Computed values

r²SCAN run on L21 Co₂HfGa finished: magnetic moment per formula unit = 0.00 μB
r²SCAN run on trigonal LiGa₂Te₄ in P3̄m1, #164 finished: magnetic moment per formula unit = 0.00 μB
GGA-PBEsol run on orthorhombic V₂TiO₅ in Cmcm, #63 (remark: other calculations of this phase find no net moment) finished: magnetic moment = 4.0 μB/formula unit
r²SCAN+rVV10 run on rhombohedral NaAlTe₂ in R3, #146 finished: net magnetic moment per f.u. = 0.00 μ_B
r²SCAN+D4 run on RhSbTe in P213 finished: total spin moment = 0.00 μB/formula unit
GGA-PBE run on rhombohedral YTa₂C₂ in R3̄m, #166 finished: net moment per formula unit = 0.00 μB
r²SCAN+rVV10 run on tetragonal LiGaS₂ in I4̄2d, #122 finished: total spin moment = 0.00 μB per formula unit
r²SCAN run on trigonal Li₂SiO₃ in P3₁, #144 finished: magnetic moment per formula unit = 0.00 μB
r²SCAN run on trigonal Al₃C in P3, #143 finished: magnetic moment per formula unit = 0.00 μB
r²SCAN run on La2MgRu2 in P4/mbm finished: net magnetic moment = 0.00 μB/formula unit
r²SCAN run on rhombohedral Ti₄Os₅Ge in R3̄m, #166 finished: magnetic moment = 0.00 μB/formula unit
r²SCAN run on NiTe in R-3m finished: magnetic moment = 0.00 μB/formula unit